Simulation summary

tetragonal AgTl4AlSe8 (P-42m, #111) (cell parameters taken from AgIn4AlSe8) was studied in r2SCAN (remark: without LO-TO splitting), where its highest Γ-point phonon frequency equals 359 1/cm.
Within MACE-MPA-0 (machine-learned potential), rhombohedral CaYSeS (R3m, #160) (strained +2.4% in shear between [0001] and [1-100]) (remark: without LO-TO splitting) is found to have a highest Γ-point phonon frequency of 253 1/cm.
VGaRu2 (P4/mmm) was studied in SevenNet-l3i5 (machine-learned potential) (remark: without LO-TO splitting), where its highest Γ-point phonon frequency equals 226 1/cm.
orthorhombic Ba2OS (Cmc21, #36) was studied in r2SCAN+rVV10 (remark: has imaginary modes; without LO-TO splitting), where its highest Γ-point phonon frequency equals 353 1/cm.
orthorhombic Ga2BP3 (Imm2, #44) was studied in PBEsol (remark: without LO-TO splitting), where its highest Γ-point phonon frequency equals 696 1/cm.
monoclinic InAl3Sb2As2 (Cm, #8) (ε_biax = +0.8% in the (010) plane) was studied in r2SCAN (remark: without LO-TO splitting), where its highest Γ-point phonon frequency equals 347 1/cm.
Within SevenNet-0 (machine-learned potential), hexagonal ScAg3Zn2 (P63/mmc, #194) (remark: without LO-TO splitting) is found to have a highest Γ-point phonon frequency of 188 1/cm.
Within PBEsol, tetragonal AuCuIn2Te4 (I-42m, #121) (remark: without LO-TO splitting) is found to have a highest Γ-point phonon frequency of 175 1/cm.
Within HSE06, tetragonal InRu2Al3 (P4/mmm, #123) (remark: without LO-TO splitting) is found to have a highest Γ-point phonon frequency of 459 1/cm.
Within PBEsol, orthorhombic CaSn2Se3 (Immm, #71) (remark: without LO-TO splitting) is found to have a highest Γ-point phonon frequency of 186 1/cm.
Within PBEsol, monoclinic In2Ga2AsSb3 (Cm, #8) (P = 3 GPa) (remark: without LO-TO splitting) is found to have a highest Γ-point phonon frequency of 255 1/cm.
tetragonal Ba2As (I4/mmm, #139) (ε_biax = +3% in the (100) plane) was studied in PBEsol (remark: without LO-TO splitting), where its highest Γ-point phonon frequency equals 124 1/cm.